Computed values

## AgBi2S3Cl [P21/m], electrons
HSE06 + spin-orbit coupling results
Seebeck coefficient (1e+18 cm⁻³ doping, 300 K): -402 uV/K
Seebeck coefficient (1e+19 cm⁻³ doping, 300 K): -214 uV/K
Seebeck coefficient (1e+20 cm⁻³ doping, 300 K): -93 uV/K
Seebeck coefficient (1e+21 cm⁻³ doping, 300 K): -24 uV/K